First-principles data

## GaMnBa$_{2}$O$_{5}$ in Ima2
PBE+U results
unit cell volume (36 atoms): 554.8 Å³

## PtTiS$_{2}$Se$_{2}$ in P$\bar{3}$m1
r²SCAN+D3(BJ) results
unit cell volume (6 atoms): 123.6 Å³
volume per atom: 20.60 Å³

## Al$_{2}$InScO$_{6}$ in R3
PBE results
unit cell volume (hexagonal axes, Z = 3): 308.8 Å³

## RuRh$_{4}$ in R$\bar{3}$m
r2SCAN results
unit cell volume (hexagonal axes): 205.1 Å³
number of formula units Z: 3

## SnPd$_{3}$ in Pmmn
HSE06 results
unit cell volume (Z = 2): 127.5 Å³
volume per atom: 15.94 Å³

## Be$_{2}$Pd in Pnma
r2SCAN results
unit cell volume (12 atoms): 122.3 Å³

## LaBi7S12 in P21/m
r²SCAN+rVV10 results
unit cell volume (Z = 2): 995.6 Å³

## AgKBr$_{3}$ in R$\bar{3}$c
r²SCAN+rVV10 results
unit cell volume (hexagonal axes, Z = 6): 879.3 Å³
volume per atom: 29.31 Å³

## Si$_{2}$GeO$_{6}$ in C2
RPBE results
unit cell volume: 245.7 Å³
number of formula units Z: 2

## Fe2Co3Pd3 in P3m1
r2SCAN results
unit cell volume (8 atoms): 103.8 Å³
volume per atom: 12.98 Å³

## Al$_{2}$Cs$_{2}$GeSi in P4mm
r2SCAN results
unit cell volume: 177.0 Å³
number of formula units Z: 1
volume per atom: 29.50 Å³

## YS$_{2}$ in C2/m
r2SCAN results
unit cell volume (Z = 4): 275.8 Å³

## Co$_{2}$Gd$_{2}$Br in P$\bar{6}$m2
r2SCAN results
unit cell volume (Z = 1): 111.9 Å³

## Sc$_{2}$O$_{3}$ in R$\bar{3}$c
r²SCAN+U results
unit cell volume (hexagonal axes): 350.1 Å³
number of atoms in the cell: 30

## Ta4GaAlC2 in Amm2
PET-OMAD-S (machine-learned potential) results
unit cell volume: 225.2 Å³
number of formula units Z: 2
volume per atom: 14.08 Å³

## Th4CSe3 in Cmmm
r2SCAN results
unit cell volume (Z = 2): 396.6 Å³